Simulation summary

| Compound | Space group | Method | Result |
|---|---|---|---|
| Pt₃Cu₄Zn | Immm, orthorhombic | DFT (r2SCAN) | formation energy -0.26 eV atom⁻¹ |
| Ge(100) [Fd3̄m] with a KMgF₃(100) [Pm3̄m] overlayer, fit 4 | - | r2SCAN+rVV10 | work of separation per unit area 0.303 J m⁻²; shortest distance across the interface 1.94 angstrom; interface dipole -0.622 eV |